Computed values

At the DFT (r2SCAN) level, Sc12IrIn3 [P4/mmm] shows an E_above_hull of 77 meV atom⁻¹, an E_coh per atom of 4.30 eV per atom, a total DOS at the Fermi energy of 0.78 per eV per atom, a γ_bare of 29.4 mJ/(mol K²), a volumetric mass density of 5.01 g/cm^3 and a ΔEf with SOC of -0.386 eV per atom.
At the DFT (r2SCAN) level, RuPt [P4/nmm] shows an E_above_hull of 0.0 meV atom⁻¹, an E_coh per atom of 6.03 eV per atom, a total DOS at the Fermi energy of 0.84 per eV per atom, a γ_bare of 3.94 mJ/(mol K²), a volumetric mass density of 17.09 g/cm^3 and a ΔEf with SOC of -0.030 eV per atom.